First-principles data

| Compound | Space group | Theory | Result |
|---|---|---|---|
| tetragonal Ge1 O6 Pd1 Ru1 | P42nm | r2SCAN meta-GGA | unit cell volume 183.8 Å³; number of formula units Z 2; volume per atom 10.21 Å³ |
| triclinic Ge1 Si11 | P1 | DFT (PBEsol) | unit cell volume (Z = 1) 244.0 Å³ |
| monoclinic Pb1 Rb2 Se4 Sn1 Sr1 | Cm | vdW-DF3-opt1 | volume of the unit cell 583.8 Å³; number of atoms in the cell 18 |
| rhombohedral Au1 P1 Si1 | R3m | r²SCAN+rVV10 | cell volume (hexagonal axes, 9 atoms) 180.3 Å³; volume per atom 20.03 Å³ |
| AlB2-type VB2 | P6/mmm | SevenNet-l3i5 (machine-learned potential) | cell volume (3 atoms) 23.58 Å³ |
| hexagonal titanium aluminum carbide 312 | P63/mmc | r2SCAN meta-GGA | volume of the conventional unit cell (12 atoms) 152.0 Å³; volume per atom 12.67 Å³ |
| orthorhombic Al3 Fe10 Pd17 | Cmm2 | r2SCAN meta-GGA | volume of the conventional unit cell 838.2 Å³; number of atoms in the cell 60 |
| monoclinic sodium hydroxide | P21 | r²SCAN+rVV10 | cell volume V (6 atoms) 56.76 Å³ |
| tetragonal Ir2 Mg1 Sc3 | P4/mmm | PET-MAD-S 1.6 (machine-learned potential) | conventional cell volume 115.5 Å³; number of formula units Z 1 |
| rhombohedral Ag3 Ge1 Mg4 | R-3m | DFT (PBEsol) | unit cell volume (hexagonal axes) 431.0 Å³; number of atoms in the cell 24 |
| cubic Cu1 Pb1 Rh2 | Fm-3m | rMS-RPBEl | cell volume V 245.6 Å³; number of formula units Z 4 |
| monoclinic Cd1 Cu1 S3 Sc1 | Cm | r2SCAN meta-GGA | unit cell volume (12 atoms) 267.4 Å³; volume per atom 22.29 Å³ |
| NiBN2 | P-6m2 | rVV10 | unit cell volume 46.69 Å³; number of formula units Z 1 |
| monoclinic Cl4 Fr1 K1 Mn1 | P21/m | r²SCAN+U+rVV10 | unit cell volume 434.4 Å³; number of formula units Z 2 |
| NaLi2TlCd4Co2S8 | P-3m1 | r2SCAN meta-GGA | cell volume (18 atoms) 395.6 Å³ |
| orthorhombic Hg1 O6 Pt3 | Cmmm | MACE-MPA-0 (machine-learned potential) | volume of the unit cell (20 atoms) 248.7 Å³; volume per atom 12.43 Å³ |